compound, symmetry, theory, result
Ag4TeSe2, "P1, no. 1", r2SCAN meta-GGA, shear modulus μ 9.9 GPa; E-modulus 27.5 GPa; Poisson ratio 0.38; volumetric mass density 7.25 g/cm3; K 37.1 GPa; A^U 1.5
Y7Cu16NiO32, P1, r2SCAN+U, shear modulus μ 68 GPa; E-modulus 180 GPa
Ta2Te, "P4/nmm, no. 129", r2SCAN meta-GGA, shear modulus μ 21.5 GPa; E-modulus 56.9 GPa
Na2CuN, P-3m1, r2SCAN meta-GGA, shear modulus μ 28 GPa; E-modulus 72 GPa